{"compound": "MnCuZn6", "space_group": "P4/mmm", "method": "LDA", "net magnetic moment [μB per formula unit]": 2.87}
{"compound": "MnCoKF6", "space_group": "Imma, no. 74", "method": "r2SCAN", "remark": "another spin order may be lower", "net magnetic moment [μB per formula unit]": 7.00}